Computed values

Hf₅TaFe₄ (space group P4/mmm, #123)
functional: PET-OMat-S (machine-learned potential)
conventional cell volume: 163.5 Å³
number of formula units Z: 1

IrW₂Te₄I₃ (space group P312, #149)
functional: r²SCAN+D4
unit-cell volume (20 atoms): 600.8 Å³

NaSmNiO₄ (space group I4mm, #107)
functional: r2SCAN
cell volume V: 158.6 Å³
number of atoms in the cell: 14

BaPbW₂O₈ (space group I4̄, #82)
functional: r2SCAN
unit cell volume (Z = 2): 382.3 Å³
volume per atom: 15.93 Å³

ZrGeO4 (space group Cmmm)
functional: r2SCAN
unit cell volume: 133.3 Å³
number of formula units Z: 2

CaMn₂O₄ marokite
functional: PBE+D3
volume of the conventional unit cell (Z = 4): 305.2 Å³

MgCd₂Te₃ (space group P3m1, #156)
functional: LDA
volume of the conventional unit cell: 389.2 Å³
number of atoms in the cell: 12

HfTiN2 (space group P-3m1)
functional: PBEsol
cell volume V (4 atoms): 43.06 Å³

KBa₈Cu₈P₈ (space group R3m, #160)
functional: r²SCAN+rVV10
volume of the unit cell (hexagonal axes): 1845 Å³
number of atoms in the cell: 75

Ge₄Si₃ (space group R3m, #160)
functional: GFN1-xTB (tight binding)
cell volume V (hexagonal axes): 976.4 Å³
number of formula units Z: 6

Ag (space group Fm-3m)
functional: r2SCAN
cell volume V: 69.27 Å³
number of atoms in the cell: 4

cubic GeSe
functional: OFR2
unit-cell volume (8 atoms): 172.0 Å³
volume per atom: 21.50 Å³

Ta5Hf4Ni (space group P4/mmm)
functional: PET-OMat-S (machine-learned potential)
conventional cell volume (Z = 1): 191.7 Å³

BeMg₄Se₃Te₂ (space group Imm2, #44)
functional: SevenNet-l3i5 (machine-learned potential)
cell volume: 552.5 Å³
number of formula units Z: 2
volume per atom: 27.63 Å³

HfNi3Sn2 (space group P-3m1)
functional: PBE
conventional cell volume: 95.46 Å³
number of atoms in the cell: 6

LuScAu₂Sn₂ (space group P4̄m2, #115)
functional: PBE
unit cell volume: 142.9 Å³
number of atoms in the cell: 6

Np₂O₂Te (space group I4/mmm, #139)
functional: r2SCAN
volume of the conventional unit cell (Z = 2): 208.1 Å³

Ta₃Co₃Ge₂Si (space group P6̄2m, #189)
functional: SevenNet-l3i5 (machine-learned potential)
cell volume: 125.6 Å³
number of atoms in the cell: 9
volume per atom: 13.96 Å³

PrAs (space group Fm-3m)
functional: r²SCAN+D4
volume of the unit cell: 224.3 Å³
number of formula units Z: 4
volume per atom: 28.04 Å³

RbCuInBr6 (space group P1)
functional: r²SCAN+rVV10
unit cell volume (9 atoms): 290.8 Å³
volume per atom: 32.31 Å³

RbCrVCl6 (space group P-31c)
functional: HSE06
cell volume (Z = 2): 514.5 Å³

Th3Sc (space group Pm-3m)
functional: LDA
unit cell volume: 113.4 Å³
number of formula units Z: 1
volume per atom: 28.34 Å³

BaYCuSe3 (space group Cmcm)
functional: r²SCAN+rVV10
unit cell volume: 611.0 Å³
number of atoms in the cell: 24
volume per atom: 25.46 Å³

Cs₂SnBrCl₃I₂ (space group Fmm2, #42)
functional: PBEsol
volume of the conventional unit cell (36 atoms): 1293 Å³

BTiN₂Cl (space group I4̄m2, #119)
functional: r2SCAN
unit cell volume: 120.4 Å³
number of formula units Z: 2

CaCu₄Sb₁₂ (space group Im3̄, #204)
functional: PBEsol
cell volume V: 827.0 Å³
number of atoms in the cell: 34

V₅C₂ (space group C2/c, #15)
functional: r2SCAN
unit cell volume: 296.0 Å³
number of atoms in the cell: 28

AgGaSn₂O₆ (space group R3, #146)
functional: SevenNet-0 (machine-learned potential)
unit cell volume (hexagonal axes, 30 atoms): 369.6 Å³

Ti₄Nb₂C₃N₃ (space group Pm, #6)
functional: LAK
unit cell volume (Z = 1): 127.2 Å³
volume per atom: 10.60 Å³

Cu2ZnSnS4 (space group I-42m)
functional: PBEsol
cell volume (16 atoms): 310.5 Å³

PbTi₂SnO₆ (space group P4/mmm, #123)
functional: MACE-MPA-0 (machine-learned potential)
cell volume (10 atoms): 124.2 Å³

Cd₃Y₃Au₂Ag (space group P6̄2m, #189)
functional: PBEsol
volume of the unit cell: 197.3 Å³
number of formula units Z: 1